Simulation summary

hybrid DFT (HSE06) predicts that NiWO₄ (space group P2/c) (+2% (001) biaxial strain) (remark: not the ground state) has a lowest optical phonon frequency at Γ (imaginary shown as negative) of 88.79 1/cm.
PET-OMat-S (machine-learned potential) gives GdNb₂Al₄ (space group I4/mmm) a lowest optical phonon frequency at Γ (imaginary shown as negative) of 110.9 1/cm.
hybrid DFT (HSE06) gives BaPdAlIn (space group R3m) (on the lattice of BaPdZnIn) a lowest optical phonon frequency at Γ (imaginary shown as negative) of 68.51 1/cm.
DFT (r2SCAN) predicts that kesterite Ag₂ZnSnTe₄ ((001) plane strained biaxially by +2.25%, remaining dimensions unchanged) has a lowest optical phonon frequency at Γ (imaginary shown as negative) of 32.35 1/cm.
DFT (PBEsol) predicts that ZrSi2O6 (space group C2/m) has a lowest optical phonon frequency at Γ (imaginary shown as negative) of 91.81 1/cm, an average electronic part of the relative permittivity of 4.101 and a zero-frequency electronic refractive index (directional average) of 2.025.
DFT (PBEsol) gives Be4SeTe3 (space group P-4m2) (at 6 GPa) a lowest optical phonon frequency at Γ (imaginary shown as negative) of 76.12 1/cm, a mean κ_lat (T = 300 K) of 58.73 W/(m·K), a phonon thermal conductivity perpendicular to the c-axis at room temperature of 63.60 W/(m·K), a c-axis component of the lattice thermal conductivity tensor at room temperature of 48.99 W/(m·K) and a mean phonon thermal conductivity κ_ph at room temperature, excluding phonon-isotope scattering of 85.39 W/(m·K).
DFT (r2SCAN) gives KRbO (space group P4/nmm) a lowest optical phonon frequency at Γ (imaginary shown as negative) of -44.65 1/cm.
DFT (r2SCAN) gives Sr₂FeO₂F₂ (space group I4/mmm) (under uniaxial strain of -3.6% in the [110] direction, other dimensions fixed) a lowest optical phonon frequency at Γ (imaginary shown as negative) of 125.5 1/cm.
DFT (PBEsol) gives MoP2 (space group Cmc21) (+1% biaxial strain in the (100) plane) a lowest optical phonon frequency at Γ (imaginary shown as negative) of 212.9 1/cm.
PET-OMat-S (machine-learned potential) predicts that CaMgGa₃ (space group I-4m2) has a lowest optical phonon frequency at Γ (imaginary shown as negative) of 82.99 1/cm.
DFT (r2SCAN) gives Ag₂In (space group Cmcm) (+0.75% (001) biaxial strain) (remark: doubtful: the k-mesh, or the interpolation on it, may be too coarse) a lowest optical phonon frequency at Γ (imaginary shown as negative) of 62.65 1/cm.
hybrid DFT (HSE06) gives RbK₂TlCl₄ (space group P2/m) a lowest optical phonon frequency at Γ (imaginary shown as negative) of 34.46 1/cm.